Computed values

| Compound | Symmetry | Theory | Remark | Result |
|---|---|---|---|---|
| Mn-Fe-Ni-Ga compound MnFeNiGa | Imm2 | HSE | doubtful | unit cell volume (Z = 2) 104.2 Å³; volume per atom 13.02 Å³ |
| silver copper lead selenide AgCu2PbSe4 | I-42m | SevenNet-l3i5 (machine-learned potential) | - | unit-cell volume (Z = 2) 405.4 Å³ |
| yttrium palladium boride Y2Pd6B | Fm-3m | r²SCAN | - | cell volume V (36 atoms) 582.8 Å³ |
| yttrium nickel silicide Y3Ni4Si4 | Immm | HSE | - | unit cell volume 348.5 Å³; number of formula units Z 2 |
| Ca4SbAsBr2 | P2/m | r2SCAN+rVV10 | - | unit-cell volume (8 atoms) 236.9 Å³ |
| Ta2Ru | P-3m1 | r²SCAN | - | conventional cell volume (6 atoms) 97.92 Å³ |
| BiAl(BO3)2 | C2 | r²SCAN | - | unit-cell volume (20 atoms) 269.6 Å³ |
| Cd-Hf-Bi compound CdHfBi | Fmmm | r²SCAN | - | unit cell volume 595.0 Å³; number of formula units Z 8; volume per atom 24.79 Å³ |